DFT-r2SCAN run on Y2CoGe3 (Pmm2) finished: n(Ge 4p) per atom summed over filled states = 3.0, normalized first moment of the occupied Ge 4p projected density of states about EF = -3.37 eV
DFT-r2SCAN run on Ni9GaSi2 (P4/mmm, no. 123) finished: n(Si 3p) per atom summed over filled states = 3.0, normalized first moment of the occupied Si 3p projected density of states about EF = -5.10 eV
DFT-r2SCAN run on Mg3Ag4Al (R-3m, no. 166) finished: n(Ag 4d) per atom summed over filled states = 9.8, normalized first moment of the occupied Ag 4d projected density of states about EF = -5.63 eV, n(Al 3p) per atom summed over filled states = 3.2, normalized first moment of the occupied Al 3p projected density of states about EF = -3.22 eV
DFT-r2SCAN run on Mg2PaNpO8 (Cmmm, no. 65) finished: n(Pa 6d) per atom summed over filled states = 1.6, Pa 6d-band center vs. VBM (occupied states) = -3.45 eV, n(Pa 5f) per atom summed over filled states = 1.6, Pa 5f-band center vs. VBM (occupied states) = -1.89 eV, n(Np 6d) per atom summed over filled states = 1.7, Np 6d-band center vs. VBM (occupied states) = -4.11 eV
r2SCAN+U+rVV10 run on (NH4)2Cu(PO3F)2·2H2O (C2/m) finished: n(P 3p) per atom summed over filled states = 1.1, P 3p-band center vs. VBM (occupied states) = -5.43 eV, n(O 2p) per atom summed over filled states = 5.1, O 2p-band center vs. VBM (occupied states) = -3.29 eV, n(F 2p) per atom summed over filled states = 5.6, F 2p-band center vs. VBM (occupied states) = -5.58 eV
DFT-r2SCAN run on CsNa3PbO4 (P-1, no. 2) finished: n(O 2p) per atom summed over filled states = 5.1, O 2p-band center vs. VBM (occupied states) = -0.77 eV
DFT-r2SCAN run on Sc4CBi2N (P-3m1, no. 164) finished: n(Bi 6p) per atom summed over filled states = 3.5, normalized first moment of the occupied Bi 6p projected density of states about EF = -3.36 eV, n(N 2p) per atom summed over filled states = 4.2, normalized first moment of the occupied N 2p projected density of states about EF = -4.34 eV
r2SCAN+rVV10 run on C4H12Cl4N2Pt (Cmce, no. 64) finished: n(C 2p) per atom summed over filled states = 2.8, C 2p-band center vs. VBM (occupied states) = -5.96 eV, n(Cl 3p) per atom summed over filled states = 5.5, Cl 3p-band center vs. VBM (occupied states) = -2.49 eV
DFT-r2SCAN run on YBi3Mo2O12 (C2/c, no. 15) finished: n(Y 4d) per atom summed over filled states = 1.1, Y 4d-band center vs. VBM (occupied states) = -2.59 eV, n(Bi 6s) per atom summed over filled states = 1.8, Bi 6s-band center vs. VBM (occupied states) = -7.63 eV, n(Bi 6p) per atom summed over filled states = 1.2, Bi 6p-band center vs. VBM (occupied states) = -3.48 eV
DFT-r2SCAN run on Sc5Rh6Al (Immm, no. 71) finished: n(Sc 3d) per atom summed over filled states = 1.8, normalized first moment of the occupied Sc 3d projected density of states about EF = -2.84 eV, n(Rh 4d) per atom summed over filled states = 8.4, normalized first moment of the occupied Rh 4d projected density of states about EF = -3.00 eV, n(Al 3p) per atom summed over filled states = 2.3, normalized first moment of the occupied Al 3p projected density of states about EF = -3.58 eV
r2SCAN+rVV10 run on C4H10N2O2 (Pnma, no. 62) finished: n(C 2p) per atom summed over filled states = 2.5, C 2p-band center vs. VBM (occupied states) = -4.66 eV, n(H 1s) per atom summed over filled states = 0.6, H 1s-band center vs. VBM (occupied states) = -5.40 eV, n(O 2p) per atom summed over filled states = 4.7, O 2p-band center vs. VBM (occupied states) = -2.37 eV
DFT-r2SCAN run on SrMgZn2In2 (P-3m1, no. 164) finished: n(Zn 3d) per atom summed over filled states = 10, normalized first moment of the occupied Zn 3d projected density of states about EF = -7.63 eV, n(In 5s) per atom summed over filled states = 1.6, normalized first moment of the occupied In 5s projected density of states about EF = -5.82 eV, n(In 5p) per atom summed over filled states = 3.4, normalized first moment of the occupied In 5p projected density of states about EF = -2.32 eV
DFT-r2SCAN run on YHfRu2 (P4/mmm, no. 123) finished: n(Y 4d) per atom summed over filled states = 2.2, normalized first moment of the occupied Y 4d projected density of states about EF = -2.17 eV, n(Hf 5d) per atom summed over filled states = 2.8, normalized first moment of the occupied Hf 5d projected density of states about EF = -2.16 eV, n(Ru 4d) per atom summed over filled states = 7.4, normalized first moment of the occupied Ru 4d projected density of states about EF = -1.86 eV
r2SCAN+U run on Gd5Mo2O12 (P1) finished: n(Gd 5d) per atom summed over filled states = 1.2, Gd 5d-band center vs. VBM (occupied states) = -3.65 eV, n(Gd 4f) per atom summed over filled states = 7.1, Gd 4f-band center vs. VBM (occupied states) = -3.42 eV, n(Mo 4d) per atom summed over filled states = 3.7, Mo 4d-band center vs. VBM (occupied states) = -4.52 eV
r2SCAN+U+rVV10 run on α-VTeO4 (P21/c, no. 14) finished: n(O 2p) per atom summed over filled states = 4.9, O 2p-band center vs. VBM (occupied states) = -4.09 eV
DFT-r2SCAN run on NpMoC2 (Pnma) finished: n(Np 6d) per atom summed over filled states = 2.5, n(Np 5f) per atom summed over filled states = 3.9, normalized first moment of the occupied Np 5f projected density of states about EF = -1.21 eV, n(Mo 4d) per atom summed over filled states = 4.8, normalized first moment of the occupied Mo 4d projected density of states about EF = -3.57 eV, n(C 2p) per atom summed over filled states = 3.0
DFT-r2SCAN run on InS (I4/mmm, no. 139) finished: n(In 5s) per atom summed over filled states = 1.1, In 5s-band center vs. VBM (occupied states) = -5.36 eV, n(In 5p) per atom summed over filled states = 1.5, n(S 3p) per atom summed over filled states = 4.6, S 3p-band center vs. VBM (occupied states) = -3.17 eV
DFT-r2SCAN run on Mn2Pd8Te (Immm, no. 71) finished: n(Mn 3d) per atom summed over filled states = 5.4, normalized first moment of the occupied Mn 3d projected density of states about EF = -3.10 eV, n(Pd 4d) per atom summed over filled states = 9.4, normalized first moment of the occupied Pd 4d projected density of states about EF = -2.80 eV, n(Te 5s) per atom summed over filled states = 1.6, normalized first moment of the occupied Te 5s projected density of states about EF = -13.06 eV
r2SCAN+rVV10 run on AgSbCl6 (P42/m) finished: n(Ag 4d) per atom summed over filled states = 9.9, Ag 4d-band center vs. VBM (occupied states) = -1.51 eV, n(Sb 5s) per atom summed over filled states = 1.3, Sb 5s-band center vs. VBM (occupied states) = -10.95 eV, n(Sb 5p) per atom summed over filled states = 2.2, n(Cl 3p) per atom summed over filled states = 5.4
DFT-r2SCAN run on SrLaNi2Sb2 (P-3m1) finished: n(La 5d) per atom summed over filled states = 2.1, normalized first moment of the occupied La 5d projected density of states about EF = -2.30 eV, n(La 4f) per atom summed over filled states = 0.2, normalized first moment of the occupied La 4f projected density of states about EF = -1.33 eV, n(Ni 3d) per atom summed over filled states = 9.0, normalized first moment of the occupied Ni 3d projected density of states about EF = -1.25 eV